DFT results

When MgAuZn (space group I4mm) is calculated with DFT (r2SCAN), the energy above hull is 50 meV/atom, the cohesive energy is 2.57 eV/atom, the states at Fermi level is 0.26 per eV per atom, the unenhanced Sommerfeld coefficient is 1.83 mJ/(mol K²), the density is 9.60 g/cm³ and the formation energy with spin-orbit coupling is -0.383 eV/atom.

We ran DFT (r2SCAN) on MnTi4Se8 (space group R-3m) and found that its energy above hull is 33 meV/atom, its cohesive energy is 4.49 eV/atom, its states at Fermi level is 0.46 per eV per atom, its unenhanced Sommerfeld coefficient is 14.2 mJ/(mol K²) and its density is 5.09 g/cm³.

We ran DFT (r2SCAN) on SrAgGe2 (space group Pnma) and found that its energy above hull is 20 meV/atom, its cohesive energy is 3.54 eV/atom, its states at Fermi level is 0.26 per eV per atom, its unenhanced Sommerfeld coefficient is 2.44 mJ/(mol K²) and its density is 6.13 g/cm³.

When VNi12Sb3 (space group P4/mmm) is calculated with DFT (r2SCAN), the energy above hull is 42 meV/atom, the cohesive energy is 4.37 eV/atom, the states at Fermi level is 0.76 per eV per atom, the unenhanced Sommerfeld coefficient is 28.8 mJ/(mol K²), the density is 9.56 g/cm³ and the formation energy with spin-orbit coupling is -0.107 eV/atom.